Within DFT (r2SCAN), Mn₂Pt₅In (space group Pbam, no. 55) is found to have a volume of the unit cell (16 atoms) of 249.8 Å³. Within DFT (LDA), SrBaCaNSb (space group Pmmm, no. 47) is found to have a conventional cell volume (Z = 1) of 132.7 Å³. Within r2SCAN-L, CuAgHgGeS3Te (space group P1) is found to have a cell volume of 190.0 Å³, a number of atoms in the cell of 8 and a volume per atom of 23.75 Å³. Within PET-OMat-S (machine-learned potential), V6Cr3Mo (space group Amm2) is found to have a volume of the conventional unit cell (Z = 2) of 260.6 Å³.